Calculated properties

Q: What does r²SCAN give for ScMo2AlC2 in P63/mmc?
A: The superconducting gap is 0.57 meV, the gap spread is 49 %, the London penetration depth is 91 nm, the coherence length is 61 nm, the Sommerfeld coefficient with phonon enhancement is 12 mJ/(K² mol of formula units) and the states of both spins at Fermi level is 0.52 per eV per atom.

Task: estimate the r²SCAN result for TiTaC2 in P4/mmm.
Answer: superconducting gap 0.43 meV, gap spread 59 %, London penetration depth 38 nm, coherence length 250 nm, Sommerfeld coefficient with phonon enhancement 4.0 mJ/(K² mol of formula units) and states of both spins at Fermi level 0.28 per eV per atom

Q: What does r²SCAN give for 1T-Nb2CS2 in P-3m1, #164?
A: The superconducting gap is 1.4 meV, the gap spread is 38 %, the London penetration depth is 71 nm, the coherence length is 46 nm, the Sommerfeld coefficient with phonon enhancement is 6.5 mJ/(K² mol of formula units) and the states of both spins at Fermi level is 0.29 per eV per atom.

Task: estimate the PBEsol+SOC result for BaIrIn2 in Cmcm.
Answer: superconducting gap 0.041 meV, London penetration depth 75 nm, coherence length 1600 nm, Sommerfeld coefficient with phonon enhancement 6.5 mJ/(K² mol of formula units), states of both spins at Fermi level 0.48 per eV per atom and plasma energy 3.2 eV